DFT results

Ag$_{2}$HgI$_{3}$Br (space group Cm, No. 8); r2SCAN+rVV10; Ag 4d electron count per atom (filled states) 9.9; Ag 4d-band center vs. VBM (occupied states) -2.68 eV; Hg 5d electron count per atom (filled states) 10; Hg 5d-band center vs. VBM (occupied states) -6.48 eV; I 5p electron count per atom (filled states) 5.4; I 5p-band center vs. VBM (occupied states) -2.11 eV
Pd-Ag-Sn compound Pd$_{12}$AgSn$_{3}$ (space group P4/mmm, No. 123); r2SCAN meta-GGA; Pd 4d electron count per atom (filled states) 9.4; mean energy of the filled palladium 4d states measured from the Fermi level -2.57 eV; Ag 4d electron count per atom (filled states) 9.8; mean energy of the filled silver 4d states measured from the Fermi level -4.25 eV; Sn 5s electron count per atom (filled states) 1.4; mean energy of the filled tin 5s states measured from the Fermi level -7.71 eV
Cs4La3NpS8 (space group R-3m); r2SCAN+rVV10; Np 5f electron count per atom (filled states) 4.2; Np 5f-band center vs. VBM (occupied states) -0.33 eV; S 3p electron count per atom (filled states) 4.9; S 3p-band center vs. VBM (occupied states) -2.63 eV
Ti-Ta-Mn-Fe compound TiTaMnFe (space group P4mm, No. 99); r2SCAN meta-GGA; Ti 3d electron count per atom (filled states) 2.9; mean energy of the filled titanium 3d states measured from the Fermi level -2.00 eV; Ta 5d electron count per atom (filled states) 4.1; mean energy of the filled tantalum 5d states measured from the Fermi level -2.85 eV; Mn 3d electron count per atom (filled states) 6.0; mean energy of the filled manganese 3d states measured from the Fermi level -1.62 eV
Sr-Zn-Sn compound SrZn$_{2}$Sn$_{2}$ (space group P4/nmm, No. 129); r2SCAN meta-GGA; Zn 3d electron count per atom (filled states) 10; mean energy of the filled zinc 3d states measured from the Fermi level -7.87 eV; Sn 5s electron count per atom (filled states) 1.7; mean energy of the filled tin 5s states measured from the Fermi level -7.64 eV; Sn 5p electron count per atom (filled states) 3.7; mean energy of the filled tin 5p states measured from the Fermi level -2.86 eV
KZnBP$_{2}$O$_{8}$ (space group C2/c, No. 15); r2SCAN meta-GGA; K 3p electron count per atom (filled states) 6.0; K 3p-band center vs. VBM (occupied states) -10.88 eV; Zn 3d electron count per atom (filled states) 9.9; Zn 3d-band center vs. VBM (occupied states) -3.62 eV; B 2p electron count per atom (filled states) 1.1; B 2p-band center vs. VBM (occupied states) -6.78 eV
Fe-Pd-Au compound FePdAu (space group I4mm, No. 107); r2SCAN meta-GGA; Fe 3d electron count per atom (filled states) 6.5; mean energy of the filled iron 3d states measured from the Fermi level -3.38 eV; Pd 4d electron count per atom (filled states) 9.4; mean energy of the filled palladium 4d states measured from the Fermi level -3.02 eV; Au 5d electron count per atom (filled states) 9.7; mean energy of the filled gold 5d states measured from the Fermi level -4.89 eV
C$_{15}$H$_{12}$Cl$_{4}$N$_{4}$S$_{4}$ (space group C2/c, No. 15); r2SCAN+rVV10; S 3p electron count per atom (filled states) 3.3; S 3p-band center vs. VBM (occupied states) -4.53 eV; Cl 3p electron count per atom (filled states) 5.4; Cl 3p-band center vs. VBM (occupied states) -1.71 eV